Computed values

pyrochlore Er2Sn2O7 | r²SCAN | largest phonon frequency in the Brillouin zone 779 1/cm | first moment of the normalized phonon density of states 345 1/cm | Debye characteristic temperature from the first moment of the phonon spectrum 662 K | largest phonon band gap 18 1/cm | zero-point energy 64.1 meV/atom | constant-volume specific heat (Cv, 298 K) 0.311 J g⁻¹ K⁻¹
Sr3(BO3)P (space group P63/mmc) | r²SCAN | largest phonon frequency in the Brillouin zone 1312 1/cm | highest zone-centre LO frequency 1300 1/cm | first moment of the normalized phonon density of states 355 1/cm | Debye characteristic temperature from the first moment of the phonon spectrum 682 K | largest phonon band gap 297 1/cm | zero-point energy 66.1 meV/atom
Sr3Gd4O9 (space group R3) | r²SCAN | largest phonon frequency in the Brillouin zone 640 1/cm | first moment of the normalized phonon density of states 253 1/cm | Debye characteristic temperature from the first moment of the phonon spectrum 485 K | largest phonon band gap 19 1/cm | zero-point energy 47.0 meV/atom | constant-volume specific heat (Cv, 298 K) 0.332 J g⁻¹ K⁻¹
BaWTeO5F2 (space group P21/c) | r²SCAN | largest phonon frequency in the Brillouin zone 939 1/cm | highest zone-centre LO frequency 939 1/cm | first moment of the normalized phonon density of states 326 1/cm | Debye characteristic temperature from the first moment of the phonon spectrum 625 K | largest phonon band gap 55 1/cm | zero-point energy 60.6 meV/atom